{"compound": "hexagonal Bi2Mn2Ra2O", "space_group": "P6_3/mmc", "method": "HSE06 hybrid DFT", "calculated smallest valence-to-conduction band separation at the same k-point [eV]": 1.40}
{"compound": "3R-MoS2", "space_group": "R3m", "method": "HSE06 hybrid DFT", "calculated smallest valence-to-conduction band separation at the same k-point [eV]": 2.14, "calculated band gap in the presence of spin-orbit coupling [eV]": 1.40}
{"compound": "orthorhombic ZnBi2B2O7", "space_group": "Pba2", "system": "using the r²SCAN-relaxed structure", "method": "TASK", "calculated smallest valence-to-conduction band separation at the same k-point [eV]": 4.15}
{"compound": "SrGeO2S", "space_group": "Cmcm", "method": "HSE06 hybrid DFT", "calculated smallest valence-to-conduction band separation at the same k-point [eV]": 4.21, "calculated band gap in the presence of spin-orbit coupling [eV]": 4.20}